DFT results

Calculations on trigonal Cs2TiF6 (P-3m1) with DFT-PBEsol yield a unit cell volume (Z = 1) of 163.0 Å³.
With optB88-vdW, we obtain for hexagonal CaAl2As2 (P63/mmc) a cell volume of 238.3 Å³ and a number of atoms in the cell of 10.
With r2SCAN+rVV10, we obtain for GaReI6 (P-1) a unit cell volume (Z = 2) of 615.8 Å³.
With DFT (LDA), we obtain for WC-type NbN (P-6m2) a volume of the unit cell of 21.38 Å³ and a number of formula units Z of 1.
With r2SCAN+rVV10, we obtain for Ba3BN3 (P4/mmm) a conventional cell volume (Z = 1) of 145.5 Å³.
With r2SCAN+D3(BJ), we obtain for triclinic Ti2PdS6 (P-1) a volume of the conventional unit cell (9 atoms) of 171.8 Å³.
With DFT-PBE, we obtain for orthorhombic BaMgPt (Pnma) a conventional cell volume of 324.2 Å³ and a number of atoms in the cell of 12.
With DFT (LDA), we obtain for zincblende HgSe a volume of the conventional unit cell (Z = 4) of 224.1 Å³.
Calculations on cubic Cu4HfTe4 (P-43m) with r2SCAN+rVV10 yield a cell volume V of 219.2 Å³, a number of atoms in the cell of 9 and a volume per atom of 24.35 Å³.
With PET-OMat-S+D3(BJ) (machine-learned potential), we obtain for rhombohedral ordered AlP0.2As0.6Sb0.2 (R3m) a conventional cell volume (hexagonal axes) of 701.7 Å³ and a number of atoms in the cell of 30.
Calculations on rhombohedral AgCdInS3 (R3m) with DFT-r2SCAN yield a unit cell volume (hexagonal axes, Z = 3) of 414.7 Å³.
Calculations on SrCrO3 (P4/mmm) with r2SCAN+rVV10 yield a cell volume (10 atoms) of 109.9 Å³.
With rev-vdW-DF2, we obtain for tetragonal RuAu2O5 (I4mm) a unit cell volume of 224.7 Å³ and a number of atoms in the cell of 16.
Calculations on Li4MgN2 (Immm) with DFT-r2SCAN yield a unit-cell volume (14 atoms) of 192.8 Å³.
With AM05, we obtain for tetragonal Mg2ZnO3 (I4/mmm) a volume of the conventional unit cell of 115.3 Å³ and a number of atoms in the cell of 12.
With PET-OMAD-S (machine-learned potential), we obtain for Ta2NbV3Ge4 (Amm2) a conventional cell volume (Z = 2) of 299.9 Å³ and a volume per atom of 15.00 Å³.